| crystal | symmetry | theory | remark | result |
|---|---|---|---|---|
| NbBSi$_{2}$ | R3m | PET-OMat-S (machine-learned potential) | doubtful: it relaxed to a cell whose proportions differ from the given one's by over 8% | volume of the unit cell (hexagonal axes) 166.0 Å³; number of formula units Z 3; volume per atom 13.83 Å³ |
| thallium tetrathiophosphate | Pnma | RPBE | it relaxed far from the starting structure | volume of the unit cell 1173 Å³; number of atoms in the cell 32 |
| SnSi$_{5}$C$_{2}$ | Pmm2 | PET-OMAD-S (machine-learned potential) | - | volume of the unit cell 116.1 Å³; number of formula units Z 1; volume per atom 14.52 Å³ |
| TiNb2Ge6 | C222 | r2SCAN | - | volume of the unit cell 288.4 Å³; number of atoms in the cell 18 |
| Sn$_{2}$Te$_{3}$ | Pnma | r2SCAN | - | volume of the unit cell (20 atoms) 685.0 Å³ |
| La$_{3}$Rh$_{2}$In$_{3}$ | P-62m | HSE06 | - | volume of the unit cell 205.1 Å³; number of formula units Z 1 |
| vacancy-ordered double perovskite rubidium hexabromoplatinate | Fm-3m | r2SCAN | - | volume of the unit cell (36 atoms) 1167 Å³; volume per atom 32.41 Å³ |
| ZrSnO$_{4}$ | C2 | MACE-MPA-0+D3(BJ) (machine-learned potential) | - | volume of the unit cell (24 atoms) 554.9 Å³; volume per atom 23.12 Å³ |
| CrAu2Ni | I-4m2 | r2SCAN | - | volume of the unit cell 120.2 Å³; number of formula units Z 2 |
| Mo$_{2}$Pd$_{3}$ | Cmcm | r2SCAN | - | volume of the unit cell 299.9 Å³; number of formula units Z 4 |
| L11 PdPt | R-3m | r2SCAN | - | volume of the unit cell (hexagonal axes, Z = 3) 90.60 Å³ |
| BaMgPb | P4/nmm | r2SCAN | - | volume of the unit cell 205.1 Å³; number of formula units Z 2 |
| fergusonite lutetium niobate | - | MACE-MPA-0+D3(BJ) (machine-learned potential) | - | volume of the unit cell (24 atoms) 285.8 Å³ |
| copper chromium diselenide | R3m | MACE-MPA-0 (machine-learned potential) | - | volume of the unit cell (hexagonal axes) 236.1 Å³; number of atoms in the cell 12 |
| Lu$_{2}$Sc$_{6}$SbAs$_{7}$ | Imm2 | PBEsol | - | volume of the unit cell 673.7 Å³; number of atoms in the cell 32 |
| K$_{2}$Li$_{2}$CuPdS$_{4}$ | Cm | MACE-MPA-0 (machine-learned potential) | - | volume of the unit cell (20 atoms) 446.4 Å³ |
| InTeS$_{2}$ | R-3m | r2SCAN+rVV10 | - | volume of the unit cell (hexagonal axes, 12 atoms) 301.9 Å³; volume per atom 25.16 Å³ |
| Sc$_{2}$S | I4/mmm | r2SCAN | - | volume of the unit cell 210.6 Å³; number of atoms in the cell 12 |
| VAlF$_{5}$ | Immm | PBEsol | - | volume of the unit cell (Z = 2) 167.4 Å³; volume per atom 11.95 Å³ |
| delafossite CuAlO2 | R-3m | r2SCAN | - | volume of the unit cell (hexagonal axes, Z = 3) 118.8 Å³ |
| SiAs$_{2}$Se$_{5}$ | C2/m | r2SCAN | - | volume of the unit cell (Z = 4) 862.1 Å³; volume per atom 26.94 Å³ |
| Ti$_{6}$SnPb | Amm2 | HSE06 | - | volume of the unit cell 286.2 Å³; number of atoms in the cell 16 |
| Sr$_{2}$CdH$_{6}$ | I4/mmm | r2SCAN | - | volume of the unit cell 232.9 Å³; number of formula units Z 2 |
| lithium selenate | Cmcm | PBEsol | - | volume of the unit cell (28 atoms) 304.0 Å³ |
| RhPdZnGa | Cmm2 | HSEsol | - | volume of the unit cell (Z = 2) 107.4 Å³ |
| Mn2V3O8 | C2/m | r2SCAN | - | volume of the unit cell (26 atoms) 277.2 Å³ |
| InAlTeO$_{6}$ | P4$_{2}$nm | r2SCAN | - | volume of the unit cell 197.1 Å³; number of atoms in the cell 18; volume per atom 10.95 Å³ |
| full-Heusler NbFe$_{2}$Al | - | MACE-MPA-0 (machine-learned potential) | - | volume of the unit cell (Z = 4) 208.0 Å³ |
| AuZn$_{2}$ | I4/mmm | r2SCAN | - | volume of the unit cell 91.62 Å³; number of formula units Z 2 |
| Hf3Zr3C | P1 | r2SCAN+SOC | - | volume of the unit cell 144.7 Å³; number of formula units Z 1; volume per atom 20.67 Å³ |
| AgAlSnTe$_{4}$ | I-4 | r2SCAN+rVV10 | - | volume of the unit cell 461.7 Å³; number of atoms in the cell 14 |
| Cs2MoO4 | Cm | r2SCAN | - | volume of the unit cell (14 atoms) 328.0 Å³ |